DFT-HSE06 gives an Al_C center in 24R-silicon carbide (on the 3a site, fractional coordinates 0, 0, 0.24) (remark: further charges may be stable) a transition level ε(2+/3+) measured from the VBM of 0.77 eV, a transition level ε(2+/3+) measured down from the CBM of 1.84 eV, a transition level ε(+/2+) measured from the VBM of 0.78 eV, a transition level ε(+/2+) measured down from the CBM of 1.82 eV, a transition level ε(0/+) measured from the VBM of 1.27 eV and a transition level ε(0/+) measured down from the CBM of 1.34 eV. DFT-HSE06 gives a Ba_Sb center in BaSb2Se4 (space group No. 14) (4e Wyckoff site, (x, y, z) = (0.4, 0.03, 0.59)) (remark: further charges may be stable) a transition level ε(-/+) measured from the VBM of 0.06 eV and a transition level ε(-/+) measured down from the CBM of 1.59 eV. DFT-HSE06 gives a v_Zn center in anhydrous zinc sulfate (ZnSO4) (space group No. 62) (remark: By its imaginary polar vibration the perfect crystal would distort at 0 K, and these numbers are for the undistorted form) a transition level ε(2-/0) measured from the VBM of 0.96 eV and a transition level ε(2-/0) measured down from the CBM of 5.28 eV. DFT-HSE06 predicts that interstitial H in BeP2 (space group C2/c) has a transition level ε(-/+) measured from the VBM of 1.15 eV and a transition level ε(-/+) measured down from the CBM of 0.40 eV. DFT-r2SCAN gives the (Ca_Al–Ga_Al) defect complex in α-aluminium oxide (space group No. 167) a transition level ε(+/2+) measured from the VBM of -0.27 eV, a transition level ε(0/+) measured from the VBM of 0.08 eV and a transition level ε(-/0) measured from the VBM of 0.46 eV. DFT-HSE06 predicts that the (Mg_Ga–Zn_Ga) defect complex in monoclinic gallia (remark: the host may rearrange around Mg_Ga–Zn_Ga(+1)) has a transition level ε(0/+) measured from the VBM of 0.68 eV and a transition level ε(0/+) measured down from the CBM of 3.50 eV. r2SCAN with HSE06 band edges gives a Cl_O center in sodium zinc phosphate (NaZnPO4) (space group No. 14) (4e Wyckoff site, (x, y, z) = (0.31, 0.64, 0.09)) a transition level ε(-/+) measured from the VBM of 3.70 eV and a transition level ε(-/+) measured down from the CBM of 2.17 eV. DFT-HSE06 predicts that an Y_i center in Y4Zr3O12 (space group No. 2) has a transition level ε(2+/3+) measured from the VBM of 4.35 eV and a transition level ε(2+/3+) measured down from the CBM of 1.48 eV. r2SCAN with HSE06 band edges gives a v_Er center in TbErAg2Se4 (space group No. 35) (remark: further charges may be stable; 4f levels left out) a transition level ε(3-/2-) measured from the VBM of 0.16 eV and a transition level ε(3-/2-) measured down from the CBM of 1.66 eV. r2SCAN+rVV10 with HSE06 band edges gives an I_Te center in ScSiTe3 (space group No. 162) a transition level ε(0/+) measured from the VBM of 1.19 eV and a transition level ε(0/+) measured down from the CBM of 0.05 eV. r2SCAN with HSE06 band edges gives an O_N center in Zn2Sn2As3N (space group No. 5) a transition level ε(0/+) measured from the VBM of 0.28 eV and a transition level ε(0/+) measured down from the CBM of 0.00 eV. DD-RSH-CAM gives a Mg_Al center in MgAl2Se4 (space group No. 166) (remark: further charges may be stable) a transition level ε(-/0) measured from the VBM of 0.63 eV and a transition level ε(-/0) measured down from the CBM of 2.06 eV. DFT-r2SCAN gives a Cu_i center in low quartz (silicon dioxide) a transition level ε(+/2+) measured from the VBM of 0.52 eV. DFT-HSE06 gives a Zr_Al center in aluminum nitride (AlN) a transition level ε(0/+) measured from the VBM of 4.59 eV, a transition level ε(0/+) measured down from the CBM of 1.01 eV, a transition level ε(-/0) measured from the VBM of 5.25 eV and a transition level ε(-/0) measured down from the CBM of 0.35 eV. r2SCAN with HSE06 band edges predicts that a Ta_Li center in Li8Ta2O9 (space group No. 2) (Wyckoff position 2i (0.29, 0.63, 0.05)) (remark: further charges may be stable) has a transition level ε(0/2+) measured from the VBM of 4.59 eV and a transition level ε(0/2+) measured down from the CBM of 0.98 eV. r2SCAN+rVV10 with HSE06 band edges gives Si on Al's site in Ag2InAlSe4 (space group I-4) a transition level ε(0/+) measured from the VBM of 1.59 eV and a transition level ε(0/+) measured down from the CBM of 0.02 eV. r2SCAN+rVV10 with HSE06 band edges predicts that a v_Te center in Sc2TeS2 (space group No. 71) (remark: further charges may be stable) has a transition level ε(+/2+) measured from the VBM of 1.43 eV, a transition level ε(+/2+) measured down from the CBM of 0.10 eV, a transition level ε(0/+) measured from the VBM of 1.50 eV and a transition level ε(0/+) measured down from the CBM of 0.03 eV. r2SCAN with HSE06 band edges predicts that a P_Si center in Li2MgSi (space group No. 215) has a transition level ε(0/+) measured from the VBM of 0.48 eV and a transition level ε(0/+) measured down from the CBM of 0.02 eV. DD-RSH-CAM gives a La_Ca center in Ca2PdO4 (space group No. 55) (remark: further charges may be stable) a transition level ε(0/+) measured from the VBM of 2.13 eV and a transition level ε(0/+) measured down from the CBM of 1.39 eV. r2SCAN with HSE06 band edges predicts that a v_N center in MgZrN2 (space group No. 166) (remark: further charges may be stable) has a transition level ε(2+/3+) measured from the VBM of 0.88 eV, a transition level ε(2+/3+) measured down from the CBM of 1.16 eV, a transition level ε(+/2+) measured from the VBM of 1.62 eV, a transition level ε(+/2+) measured down from the CBM of 0.42 eV and a transition level ε(0/+) measured down from the CBM of 0.00 eV. DFT-HSE06 gives a v_Sc center in ScAlCO (space group No. 186) a transition level ε(3-/2-) measured from the VBM of 0.98 eV and a transition level ε(3-/2-) measured down from the CBM of 1.20 eV. DD-RSH-CAM gives a H_i center in orthorhombic lanthanum gallate a transition level ε(-/+) measured from the VBM of 5.01 eV and a transition level ε(-/+) measured down from the CBM of 1.47 eV. DFT-HSE06 gives the (Ge_Y–Si_Y) defect complex in cubic yttrium(III) oxide (space group No. 206) (remark: the host may rearrange around Ge_Y–Si_Y(+4)) a transition level ε(3+/4+) measured from the VBM of 0.22 eV and a transition level ε(3+/4+) measured down from the CBM of 5.43 eV. DFT-HSE06 predicts that an Y_Ba center in Ba2LaNbO6 (space group No. 12) (remark: further charges may be stable) has a transition level ε(0/+) measured from the VBM of 4.17 eV and a transition level ε(0/+) measured down from the CBM of 0.41 eV.